Simulation summary

- LaMg11In (space group C2/m): r2SCAN meta-GGA plasma energy ħω_p 4.29 eV, root-mean-square Fermi velocity 6.84 ×10⁵ m/s, figure of merit ρ_0λ 19.8 ×10⁻¹⁶ Ω m², smallest intraband plasma frequency 3.66 eV, largest principal plasma frequency 5.34 eV, resistivity scaling figure of merit ρλ for the best axis 13.7 ×10⁻¹⁶ Ω m²
- CoAu2AgIn (space group P3m1): DFT-LDA (remark: doubtful: it includes the strain energy of another functional's geometry) formation energy 0.19 eV/atom
- Ga4AsP2Sb (space group I-4): r2SCAN0 (remark: doubtful: it includes the strain energy of another functional's geometry) E_mix (ref. Ga4P3Sb and Ga4As3Sb, both I-42m) -3.041 meV atom⁻¹
- MgGa2Te4 (space group R-3m): r2SCAN+rVV10 average on-site IFC (Mg) 73 N/m, average on-site IFC (Ga) 118 N/m, average on-site IFC (Te) 98 N/m
- Sr2PdPt4Ga3 (space group P-4m2): r2SCAN meta-GGA N(E_F) 0.41 per eV per atom
- cubic RbCl(100) covered by cubic RbH(100): r2SCAN+rVV10 interface separation energy 0.173 J/m2, smallest cross-interface atomic separation 3.28 Å, interface dipole 0.0796 eV
- a-Ti–Al–Hf–O (13.9 at.% Ti, 13.1 at.% Al, 8.5 at.% Hf and 64.5 at.% O): r2SCAN+rVV10 (remark: a learned potential made the glass) specific mass 5.16 g/cm^3
- Rb3PaSb3Se8 (space group R-3m): r2SCAN+rVV10 formation energy relative to the convex hull 51 meV atom⁻¹, atomization energy per atom 3.58 eV/atom, volumetric mass density 5.06 g/cm^3, heat of formation with spin-orbit effects included -0.945 eV/atom
- ScHf2Pd3 (space group Imma): r2SCAN meta-GGA 3d-projected electron count per Sc site in the occupied bands 1.7, band center ε_3d − E_F of occupied Sc states -2.04 eV, 5d-projected electron count per Hf site in the occupied bands 2.9, band center ε_5d − E_F of occupied Hf states -2.87 eV, 4d-projected electron count per Pd site in the occupied bands 9.2, band center ε_4d − E_F of occupied Pd states -3.95 eV
- ZnSe, Mo migration by the interstitial mechanism, zinc-blende, charge +3, unpaired electrons: 3: HSE06 hybrid DFT (remark: this method missed its lab check) three-dimensional diffusion barrier 1.55 eV
- Re(0001) on top of baddeleyite-type ZrO2(001): r2SCAN+rVV10 with HSE06 band edges Schottky barrier height for electrons 1.47 eV
- TiTaSi2As2 (space group P4mm): r2SCAN meta-GGA distance between nearest silicon atoms 2.46 Å, Ti–As nearest-neighbor distance 2.65 Å, Ta–Si nearest-neighbor distance 2.68 Å, Ta–As nearest-neighbor distance 2.69 Å
- chalcopyrite Ga0.5Al0.5As (space group I-42d): r2SCAN meta-GGA average volume of gallium atoms by Bader partitioning 16.5 Å³, average volume of aluminum atoms by Bader partitioning 7.4 Å³, average volume of arsenic atoms by Bader partitioning 33.7 Å³
- LiC5H3O4N2·H2O (space group P1): r2SCAN+rVV10 m_h* along b 3.1 mₑ, hole mass along an axis tilted 25° from [10−1] 25 mₑ
- Tm2OS2 (100) surface (space group P2_1/c), terminated by S over Tm, from the bulk band edges: HSE06 hybrid DFT (remark: 4f levels left out) VBM depth below vacuum 5.75 eV
- TaMnSi (space group Amm2): r2SCAN meta-GGA net magnetization 0.00 μB per atom
- Nb2Co2InSb (space group I-42d), electron transport: r2SCAN + spin-orbit coupling (remark: The undoped crystal's own electrons and holes change the coefficient by 10 μV/K or more up to 10¹⁸ per cm³ at 600 K and up to 10¹⁹ at 900 K, and the second set's often at heavier doping and lower temperature too. Those values hang on the gap, and on giving electrons and holes the same relaxation time. HSE06 gives these bands a gap of 0.89 eV) maximum PF/τ at 300 K 15 ×10¹⁰ W/(m K² s), maximum PF/τ at 600 K 44 ×10¹⁰ W/(m K² s), maximum PF/τ at 900 K 66 ×10¹⁰ W/(m K² s)
- FrLiCdTe2 (space group I-4m2): r2SCAN+rVV10 formation energy relative to the convex hull 0.0 meV atom⁻¹, volumetric mass density 5.82 g/cm^3, heat of formation with spin-orbit effects included -1.040 eV/atom
- SrPt1.5Cu0.5Sb2 (space group P4/nmm), random alloy: r2SCAN meta-GGA (remark: The cell didn't keep the structure that is given, since the atoms of one kind of site moved 0.30 Å together, so its values are those of a distorted form) cell volume per atom 23.2 Å^3/atom
- AlNbMoO7 (space group P2_1): HSE06+D3 formation energy -2.44 eV/atom
- ordered In0.25Al0.75P0.5As0.5 (space group Pm), neutral interstitial phosphorus, 32-atom cell, from the pure elements: WC (remark: doubtful: it includes the strain energy of another functional's geometry) energy of formation 2.50 eV
- Ca3Pd2 (space group P4/mbm): MACE-MPA-0 (machine-learned potential) elastic stiffness c44 26.34 GPa, Hill-averaged Poisson ratio 0.294, longitudinal acoustic velocity (polycrystalline average) 4.060 km/s, shear sound speed (polycrystalline) 2.194 km/s, Debye temperature Θ_D from the average sound velocity 246.8 K
- ordered Sr0.8Ca0.2O (space group I4/m), oxygen vacancy, site 2b at 0 0 0.5: r2SCAN with HSE06 band edges (remark: further charges may be stable) (2+/+) level relative to the valence band maximum 2.44 eV, (2+/+) level's depth below the conduction band minimum 2.45 eV, (+/0) level relative to the valence band maximum 4.01 eV, (+/0) level's depth below the conduction band minimum 0.88 eV
- ScGe2TaO8 (space group I-4m2): r2SCAN meta-GGA (remark: signs depend on the cell's orientation) ionic part of the EO coefficient r51 -1.89 pm/V, ionic part of the EO coefficient r13 -0.68 pm/V
- Ca2SnBiO6 (space group R3): MS2 (remark: doubtful: it includes the strain energy of another functional's geometry) formation energy -2.20 eV/atom
- TaVWRu (space group P4mm): HSE06 hybrid DFT cell volume per atom 15.0 Å^3/atom
- BaMnF6 (space group R-3): r2SCAN+U electron effective mass in the ab plane 3.9 mₑ, effective electron mass in the c direction 9.8 mₑ
- Ca2Ga2O5 (space group Ima2), migration of the calcium vacancy, ion charge: 2, path: the easiest: r2SCAN on a learned potential's paths migration energy barrier 1.77 eV
- Ti2TeSe6 (space group C2/m): r2SCAN + spin-orbit coupling (remark: The undoped crystal's own electrons and holes change the coefficient by 10 μV/K or more up to 10¹⁹ per cm³ at 300 K, up to 10²⁰ at 600 K and up to 10²⁰ at 900 K, and the second set's often at heavier doping and lower temperature too. Those values hang on the gap, and on giving electrons and holes the same relaxation time. r2SCAN usually makes a gap too narrow. HSE06 gives these bands a gap of 0.38 eV) intrinsic Seebeck coefficient at 300 K 9 μV/K, intrinsic Seebeck coefficient at 600 K 8 μV/K, intrinsic Seebeck coefficient at 900 K 15 μV/K
- Sc7PS5 (space group Cmcm): r2SCAN meta-GGA mean atoms-in-molecules (AIM) charge on Sc 1.50 e, mean atoms-in-molecules (AIM) charge on P -2.25 e, mean atoms-in-molecules (AIM) charge on S -1.65 e
- Ba2Pd6GaSb (space group R-3m): r2SCAN meta-GGA barium 5d density of states at the Fermi energy per eV per barium atom 0.073, palladium 4d density of states at the Fermi energy per eV per palladium atom 0.14, gallium 4s density of states at the Fermi energy per eV per gallium atom 0.002, gallium 4p density of states at the Fermi energy per eV per gallium atom 0.081, antimony 5s density of states at the Fermi energy per eV per antimony atom 0.002, antimony 5p density of states at the Fermi energy per eV per antimony atom 0.34
- HfZr2N2 (201) surface (space group C2/m): r2SCAN meta-GGA work function φ 2.75 eV